Calculated properties

Q: What does r2SCAN+U give for gallium vanadium oxide (GaV₂O₅) (P1̄)?
A: The ΔHf is -2.40 eV per atom.

Task: estimate the r²SCAN result for CsSrF₃ (cesium strontium trifluoride) (R3̄c).
Answer: atomic volume 21.4 Å3/atom

Q: What does r²SCAN give for NiIrZnIn (F-43m)?
A: The absolute local spin moment on Ni including SOC is 0.19 μ_B and the net spin moment μS from a spin-orbit calculation is 0.21 μB per formula unit.

Task: estimate the r²SCAN result for TiHfSi₂O₈ (I4̄m2) (at 300 K).
Answer: phonon frequency below which 50% of the heat is carried 93 cm-1 and phonon frequency below which 90% of the heat is carried 258 cm-1

Task: estimate the r2SCAN+rVV10 result for C₁₇H₁₃IN₂O₂Pd (P1̄).
Answer: nearest-neighbour H–O distance 1.00 angstrom, nearest-neighbour H–C distance 1.08 angstrom, nearest-neighbour C–O distance 1.24 angstrom, nearest-neighbour N–C distance 1.34 angstrom, first-neighbor distance r(C–C) 1.38 angstrom and nearest-neighbour Pd–C distance 1.96 angstrom

Task: estimate the r2SCAN+rVV10 result for a Cu₃TaSe₄(110)/SnO₂(100) junction.
Answer: shortest film–substrate distance 1.92 angstrom

Q: What does r²SCAN give for zinc palladium gallium oxide (ZnPdGaO₄) (C2/m)?
A: The max. atomic-sphere spin moment ms is 0.54 μ_B and the E(best non-AM order) − E(best AM order) is -26 meV per magnetic atom.

Q: What does r²SCAN give for the Ti-W-Mn compound Ti₄WMn₅ (P4/mmm)?
A: The nearest-neighbour W–Mn distance is 2.56 angstrom and the nearest-neighbour Ti–Mn distance is 2.57 angstrom.